Calculated properties

hexagonal YFe5 [P6/mmm, hexagonal]; DFT-PBE; magnetic moment per formula unit 8.85 μB
rhombohedral MnAlH6 [R-3, rhombohedral]; DFT-HSE06 (remark: doubtful: it relaxed to a cell whose proportions differ from the given one's by over 8%; another spin order may be lower); magnetic moment 4.0 μB per formula unit
hexagonal CoCu15 [P-6m2, hexagonal]; DFT-HSE06 (remark: doubtful; another spin order may be lower); total spin moment per formula unit 2.12 μB
tetragonal CaPdH2 [P4/mmm, tetragonal]; DFT-r2SCAN; net magnetisation per formula unit 0.00 μ_B
hexagonal CdWN2 [P6_3/mmc, hexagonal]; DFT-r2SCAN; net magnetic moment 0.00 μB/formula unit
cubic iron platinum [Pm-3m, cubic]; WC (remark: not the ground state); magnetic moment 3.44 μB/formula unit
monoclinic technetium tribromide [C2/c, monoclinic]; r2SCAN+rVV10; magnetic moment 2.0 μB per formula unit
TlCrVO4 [Pmmn]; PBE+U; net magnetic moment 0.00 μB per formula unit